r2SCAN+U+rVV10 predicts that C12H14MnN4O14 in P-1 has a mean Bader atomic volume of manganese of 9.8 Å^3, a mean Bader atomic volume of carbon of 8.3 Å^3, a mean Bader atomic volume of oxygen of 16.3 Å^3, a mean Bader atomic volume of nitrogen of 8.1 Å^3 and a mean Bader atomic volume of hydrogen of 3.3 Å^3.
r2SCAN meta-GGA predicts that Ag3F8Se in C222 has a mean Bader atomic volume of silver of 19.9 Å^3, a mean Bader atomic volume of selenium of 9.7 Å^3 and a mean Bader atomic volume of fluorine of 15.4 Å^3.
r2SCAN+rVV10 gives C16H15AgN4O3S in P-1 a mean Bader atomic volume of silver of 21.2 Å^3, a mean Bader atomic volume of carbon of 10.9 Å^3, a mean Bader atomic volume of oxygen of 16.9 Å^3, a mean Bader atomic volume of nitrogen of 11.1 Å^3, a mean Bader atomic volume of hydrogen of 6.5 Å^3 and a mean Bader atomic volume of sulfur of 5.1 Å^3.
r2SCAN+rVV10 predicts that AgBa2Te4 in P-4m2 has a mean Bader atomic volume of silver of 22.3 Å^3, a mean Bader atomic volume of barium of 27.3 Å^3 and a mean Bader atomic volume of tellurium of 40.3 Å^3.
r2SCAN meta-GGA predicts that Li2Se4SmTm in P2/m has a mean Bader atomic volume of lithium of 4.1 Å^3, a mean Bader atomic volume of samarium of 18.0 Å^3, a mean Bader atomic volume of thulium of 15.1 Å^3 and a mean Bader atomic volume of selenium of 36.3 Å^3.
r2SCAN meta-GGA predicts that CSiTi3 in Cmcm has a mean Bader atomic volume of titanium of 10.5 Å^3, a mean Bader atomic volume of silicon of 22.8 Å^3 and a mean Bader atomic volume of carbon of 13.3 Å^3.
r2SCAN+rVV10 gives C18H16BrNO4 in P2_1 a mean Bader atomic volume of carbon of 9.7 Å^3, a mean Bader atomic volume of hydrogen of 6.2 Å^3, a mean Bader atomic volume of oxygen of 16.8 Å^3, a mean Bader atomic volume of nitrogen of 11.1 Å^3 and a mean Bader atomic volume of bromine of 34.6 Å^3.
r2SCAN meta-GGA gives F2FrI in R-3m a mean Bader atomic volume of francium of 43.2 Å^3, a mean Bader atomic volume of iodine of 49.6 Å^3 and a mean Bader atomic volume of fluorine of 17.1 Å^3.
r2SCAN meta-GGA gives AgLaZn3 in P6_3/mmc a mean Bader atomic volume of lanthanum of 23.8 Å^3, a mean Bader atomic volume of silver of 20.2 Å^3 and a mean Bader atomic volume of zinc of 19.1 Å^3.
r2SCAN+U predicts that Ca3Mn2O12W2 in P1 has a mean Bader atomic volume of calcium of 11.2 Å^3, a mean Bader atomic volume of manganese of 7.8 Å^3, a mean Bader atomic volume of tungsten of 8.6 Å^3 and a mean Bader atomic volume of oxygen of 13.2 Å^3.
r2SCAN meta-GGA gives CuPd6Sb in P4/mmm a mean Bader atomic volume of palladium of 15.5 Å^3, a mean Bader atomic volume of copper of 11.6 Å^3 and a mean Bader atomic volume of antimony of 16.6 Å^3.
r2SCAN meta-GGA gives Ba2CaO6Rh in Fm-3m a mean Bader atomic volume of barium of 22.8 Å^3, a mean Bader atomic volume of calcium of 10.6 Å^3, a mean Bader atomic volume of rhodium of 9.3 Å^3 and a mean Bader atomic volume of oxygen of 13.3 Å^3.
r2SCAN meta-GGA gives AgIn8Mg5 in I-4 a mean Bader atomic volume of magnesium of 8.5 Å^3, a mean Bader atomic volume of silver of 22.2 Å^3 and a mean Bader atomic volume of indium of 33.9 Å^3.
r2SCAN+U gives MgMnVF6 in P42nm a mean Bader atomic volume of magnesium of 4.5 Å^3, a mean Bader atomic volume of manganese of 10.0 Å^3, a mean Bader atomic volume of vanadium of 10.5 Å^3 and a mean Bader atomic volume of fluorine of 14.1 Å^3.
r2SCAN meta-GGA gives Ag3Ga3Sr in R-3m a mean Bader atomic volume of strontium of 19.9 Å^3, a mean Bader atomic volume of silver of 21.6 Å^3 and a mean Bader atomic volume of gallium of 19.5 Å^3.
r2SCAN+rVV10 gives C18H16N14O2Zn in P-1 a mean Bader atomic volume of zinc of 9.2 Å^3, a mean Bader atomic volume of carbon of 9.4 Å^3, a mean Bader atomic volume of oxygen of 17.0 Å^3, a mean Bader atomic volume of nitrogen of 12.6 Å^3 and a mean Bader atomic volume of hydrogen of 4.7 Å^3.
r2SCAN+rVV10 gives CeSbSc in I4/mmm a mean Bader atomic volume of cerium of 26.3 Å^3, a mean Bader atomic volume of scandium of 17.6 Å^3 and a mean Bader atomic volume of antimony of 39.9 Å^3.
r2SCAN meta-GGA predicts that Ni4PtY in Cmmm has a mean Bader atomic volume of yttrium of 14.1 Å^3, a mean Bader atomic volume of nickel of 12.4 Å^3 and a mean Bader atomic volume of platinum of 21.0 Å^3.
r2SCAN meta-GGA gives Pd9Sn2Sb in P4/mmm a mean Bader atomic volume of palladium of 16.1 Å^3, a mean Bader atomic volume of tin of 15.6 Å^3 and a mean Bader atomic volume of antimony of 17.1 Å^3.
r2SCAN meta-GGA gives Ca2In7Sn2 in C2/m a mean Bader atomic volume of calcium of 15.6 Å^3, a mean Bader atomic volume of indium of 28.3 Å^3 and a mean Bader atomic volume of tin of 36.3 Å^3.
r2SCAN meta-GGA predicts that BaSnGe in P63/mmc has a mean Bader atomic volume of barium of 30.0 Å^3, a mean Bader atomic volume of tin of 34.9 Å^3 and a mean Bader atomic volume of germanium of 30.8 Å^3.
r2SCAN meta-GGA predicts that AlHf5Zn4 in P4/mmm has a mean Bader atomic volume of hafnium of 17.0 Å^3, a mean Bader atomic volume of zinc of 18.4 Å^3 and a mean Bader atomic volume of aluminum of 19.7 Å^3.
r2SCAN meta-GGA predicts that Hf5In3Zn in P6_3/mcm has a mean Bader atomic volume of hafnium of 17.7 Å^3, a mean Bader atomic volume of zinc of 19.4 Å^3 and a mean Bader atomic volume of indium of 26.7 Å^3.
r2SCAN+rVV10 gives ClF3 in Pnma a mean Bader atomic volume of chlorine of 14.9 Å^3 and a mean Bader atomic volume of fluorine of 13.5 Å^3.
r2SCAN+U gives CoIr2O8Ru in Cmmm a mean Bader atomic volume of cobalt of 8.4 Å^3, a mean Bader atomic volume of ruthenium of 10.3 Å^3, a mean Bader atomic volume of iridium of 11.5 Å^3 and a mean Bader atomic volume of oxygen of 10.5 Å^3.
r2SCAN meta-GGA gives Au4La3Y3 in Amm2 a mean Bader atomic volume of lanthanum of 24.4 Å^3, a mean Bader atomic volume of yttrium of 22.5 Å^3 and a mean Bader atomic volume of gold of 33.6 Å^3.
r2SCAN meta-GGA gives Mg3Ir2CuIn3 in P-62m a mean Bader atomic volume of magnesium of 5.8 Å^3, a mean Bader atomic volume of iridium of 29.5 Å^3, a mean Bader atomic volume of copper of 17.9 Å^3 and a mean Bader atomic volume of indium of 21.6 Å^3.
r2SCAN meta-GGA predicts that ordered LaGa0.5Al1.5 in Pmm2 has a mean Bader atomic volume of lanthanum of 25.0 Å^3, a mean Bader atomic volume of gallium of 31.9 Å^3 and a mean Bader atomic volume of aluminum of 23.2 Å^3.
r2SCAN meta-GGA predicts that Au2In3Y2 in C2/m has a mean Bader atomic volume of yttrium of 16.9 Å^3, a mean Bader atomic volume of gold of 28.1 Å^3 and a mean Bader atomic volume of indium of 24.2 Å^3.
r2SCAN meta-GGA predicts that HfInScZn in P4mm has a mean Bader atomic volume of scandium of 12.9 Å^3, a mean Bader atomic volume of hafnium of 17.8 Å^3, a mean Bader atomic volume of zinc of 21.7 Å^3 and a mean Bader atomic volume of indium of 27.0 Å^3.
r2SCAN meta-GGA gives GaPd2SiY in P4/nmm a mean Bader atomic volume of yttrium of 15.5 Å^3, a mean Bader atomic volume of palladium of 21.0 Å^3, a mean Bader atomic volume of gallium of 15.9 Å^3 and a mean Bader atomic volume of silicon of 14.9 Å^3.
r2SCAN meta-GGA gives AmOSbZn in P4/nmm a mean Bader atomic volume of americium of 20.5 Å^3, a mean Bader atomic volume of zinc of 15.7 Å^3, a mean Bader atomic volume of antimony of 34.1 Å^3 and a mean Bader atomic volume of oxygen of 13.0 Å^3.